First-principles data

| crystal | symmetry | method | result |
|---|---|---|---|
| MgSnVF6 | P-31c | r2SCAN+U | shear modulus 24.1 GPa; Young's modulus 65.1 GPa; Poisson ratio 0.35; density 4.03 g/cm³; hydrostatic bulk modulus 70.5 GPa; universal anisotropy index 0.96 |
| AuYSrS₃ | Cmcm, #63 | MACE-MPA-0+D3(BJ) (machine-learned potential) | elastic Debye temperature 239.6 K |
| RhNi₂Te₄ | Imma, #74 | r2SCAN | resistivity times mean free path along worst axis 24.4 ×10⁻¹⁶ Ω m² |
| Ga₃CoZr₂ | P6₃/mmc, #194 | r2SCAN | plasma frequency 2.64 eV; rms Fermi velocity 3.32 ×10⁵ m/s; resistivity times mean free path 25.9 ×10⁻¹⁶ Ω m²; lowest plasma frequency 2.58 eV; highest plasma frequency 2.74 eV; resistivity times mean free path along best axis 25.3 ×10⁻¹⁶ Ω m² |